Simulation summary

With r2SCAN+rVV10 shifted to the HSE06 gap, we obtain for CsTl₂SeF (P2₁/m) a refractive index at 589 nm (perpendicular to the ab plane) of 2.55, a refractive index at 589 nm (along a) of 3.19 and a refractive index at 589 nm (along b) of 3.69.

With r2SCAN shifted to the HSE06 gap, we obtain for PbRhPuO₆ (lead rhodium plutonium oxide) (P-31c) a refractive index at 589 nm (across c) of 3.22 and a refractive index at 589 nm (along c) of 2.88.

With r2SCAN shifted to the HSE06 gap, we obtain for Rb₃RuO₃ (rubidium ruthenium oxide) (Cmcm) a refractive index at 589 nm (along a) of 1.99, a refractive index at 589 nm (along b) of 1.90 and a refractive index at 589 nm (along c) of 1.86.

Calculations on MgCoGe₂O₆ (P-1) with r2SCAN+U shifted to the HSE06 gap yield a refractive index at 589 nm (at 35° from a) of 1.86, a refractive index at 589 nm (at 45° from b) of 1.88 and a refractive index at 589 nm (at 51° from c) of 1.89.

Calculations on C₈H₆N₆NiZn (C2/c) with r2SCAN+rVV10 shifted to the HSE06 gap yield a refractive index at 589 nm (along b) of 1.57, a refractive index at 589 nm (at 29° from a) of 1.62 and a refractive index at 589 nm (at 19° from c) of 1.75.

With r2SCAN shifted to the HSE06 gap, we obtain for Sr₂V₂O₄(SeO₃)₃ (P2₁/c) a refractive index at 589 nm (along b) of 1.89, a refractive index at 589 nm (at 26° from c) of 1.92 and a refractive index at 589 nm (at 33° from a) of 2.03.

Calculations on LiClO₄·H₂O (C2/c) with r2SCAN shifted to the HSE06 gap yield a refractive index at 589 nm (at 40° from a) of 1.56, a refractive index at 589 nm (along b) of 1.58 and a refractive index at 589 nm (at 18° from c) of 1.58.

With r2SCAN+rVV10 shifted to the HSE06 gap, we obtain for Ba₃GeN (C2/m) a refractive index at 589 nm (perpendicular to the bc plane) of 3.13, a refractive index at 589 nm (along c) of 3.35 and a refractive index at 589 nm (along b) of 3.64.

With r2SCAN+U shifted to the HSE06 gap, we obtain for PbMn₂SnO₆ (lead manganese tin oxide) (R3) a refractive index at 589 nm (across c) of 3.36 and a refractive index at 589 nm (along c) of 3.17.

With r2SCAN shifted to the HSE06 gap, we obtain for lead zirconate (I4/mcm) a refractive index at 589 nm (across c) of 2.48 and a refractive index at 589 nm (along c) of 2.50. In the lab, PbZrO3 (Pbam) shows a refractive index of 2.2 (at 589 nm, greatest principal value) and a refractive index of 2.16 (at 589 nm, least principal value).

Calculations on C26H46O4 (P-1) with r2SCAN+rVV10 shifted to the HSE06 gap yield a refractive index at 589 nm (at 49° from c) of 1.57, a refractive index at 589 nm (at 42° from c) of 1.69 and a refractive index at 589 nm (at 48° from a) of 1.71.

Calculations on BaPdThSe₃ (barium palladium thorium selenide) (Cmcm) with r2SCAN+rVV10 shifted to the HSE06 gap yield a refractive index at 589 nm (along a) of 3.31, a refractive index at 589 nm (along b) of 3.20 and a refractive index at 589 nm (along c) of 3.34.

With r2SCAN+U shifted to the HSE06 gap, we obtain for Rb3WI2F6 (C2/m) a refractive index at 589 nm (along a) of 1.56, a refractive index at 589 nm (along b) of 1.57 and a refractive index at 589 nm (along c) of 1.60.

Calculations on PbAc₂I₂ (lead actinium iodide) (R-3m) with r2SCAN+rVV10 shifted to the HSE06 gap yield a refractive index at 589 nm (across c) of 2.96 and a refractive index at 589 nm (along c) of 3.84.

Calculations on KMgInBr6 (P-31c) with r2SCAN+rVV10 shifted to the HSE06 gap yield a refractive index at 589 nm (across c) of 1.86 and a refractive index at 589 nm (along c) of 1.83.

Calculations on C₆H₄N₁₀S₂Zn (C2/c) with r2SCAN+rVV10 shifted to the HSE06 gap yield a refractive index at 589 nm (perpendicular to the bc plane) of 1.79, a refractive index at 589 nm (along b) of 1.93 and a refractive index at 589 nm (along c) of 2.16.

Calculations on CsTl2TiBr6 (C2/m) with r2SCAN+U+rVV10 shifted to the HSE06 gap yield a refractive index at 589 nm (at 29° from c) of 1.99, a refractive index at 589 nm (along b) of 2.00 and a refractive index at 589 nm (at 52° from a) of 2.04.

With r2SCAN+rVV10 shifted to the HSE06 gap, we obtain for C₇H₁₃ClN₂O (P-1) a refractive index at 589 nm (at 26° from b) of 1.59, a refractive index at 589 nm (at 39° from c) of 1.63 and a refractive index at 589 nm (at 34° from a) of 1.98.

Calculations on cesium tetragermanate (P6₃/m) with r2SCAN shifted to the HSE06 gap yield a refractive index at 589 nm (across c) of 1.76 and a refractive index at 589 nm (along c) of 1.81.

With r2SCAN shifted to the HSE06 gap, we obtain for CsPb(BF₄)Cl₂ (P-4m2) a refractive index at 589 nm (across c) of 1.79 and a refractive index at 589 nm (along c) of 1.62.

With r2SCAN shifted to the HSE06 gap + spin-orbit coupling, we obtain for Li3ScI6 (C2) a refractive index at 589 nm (nearly perpendicular to the ab plane) of 2.17, a refractive index at 589 nm (at 5° from a) of 2.19 and a refractive index at 589 nm (along b) of 2.20.

With r2SCAN+rVV10 shifted to the HSE06 gap, we obtain for GdAt2Br (C2/m) a refractive index at 589 nm (at 46° from c) of 2.10, a refractive index at 589 nm (along b) of 2.13 and a refractive index at 589 nm (at 27° from a) of 2.21.

With r2SCAN+U shifted to the HSE06 gap, we obtain for Nd₄V₅Si₄O₂₂ (P-1) a refractive index at 589 nm (at 31° from b) of 1.70, a refractive index at 589 nm (at 9° from a) of 1.98 and a refractive index at 589 nm (nearly perpendicular to the ab plane) of 2.01.

Calculations on K3MnO3 (P21/c) with r2SCAN+U shifted to the HSE06 gap yield a refractive index at 589 nm (at 41° from a) of 1.69, a refractive index at 589 nm (along b) of 1.83 and a refractive index at 589 nm (at 47° from c) of 1.87.

With r2SCAN shifted to the HSE06 gap, we obtain for Na₂CrH₅ (sodium chromium hydride) (Pnma) a refractive index at 589 nm (along a) of 1.87, a refractive index at 589 nm (along b) of 1.89 and a refractive index at 589 nm (along c) of 1.84.

With r2SCAN shifted to the HSE06 gap, we obtain for BaAg₂CuF₆ (barium silver copper fluoride) (P2₁/c) a refractive index at 589 nm (at 58° from a) of 1.60, a refractive index at 589 nm (along b) of 1.64 and a refractive index at 589 nm (at 30° from c) of 1.65.

Calculations on 6H-cadmium iodide (P3m1) with r2SCAN+rVV10 shifted to the HSE06 gap yield a refractive index at 589 nm (across c) of 2.35 and a refractive index at 589 nm (along c) of 2.32. Measurements on CdI2 (phase not stated) find a refractive index of 2.7 (at 600 nm).

Calculations on Li6TeS2 (I4/mmm) with r2SCAN shifted to the HSE06 gap yield a refractive index at 589 nm (across c) of 2.10 and a refractive index at 589 nm (along c) of 2.13.

Calculations on Sr3(BO3)2 (C2/m) with r2SCAN shifted to the HSE06 gap yield a refractive index at 589 nm (at 5° from c) of 1.69, a refractive index at 589 nm (along b) of 1.73 and a refractive index at 589 nm (nearly perpendicular to the bc plane) of 1.75.

With r2SCAN+U shifted to the HSE06 gap, we obtain for CaZn₂MnF₈ (calcium zinc manganese fluoride) (I-4) a refractive index at 589 nm (across c) of 1.52 and a refractive index at 589 nm (along c) of 1.51.

Calculations on K₂PmYO₄ (potassium promethium yttrium oxide) (P2/m) with r2SCAN shifted to the HSE06 gap yield a refractive index at 589 nm (perpendicular to the ab plane) of 1.79, a refractive index at 589 nm (along b) of 1.87 and a refractive index at 589 nm (along a) of 1.87.

Calculations on RbNaTl2Br4 (P2/m) with r2SCAN+rVV10 shifted to the HSE06 gap yield a refractive index at 589 nm (along b) of 1.96, a refractive index at 589 nm (at 6° from a) of 1.97 and a refractive index at 589 nm (nearly perpendicular to the ab plane) of 1.99.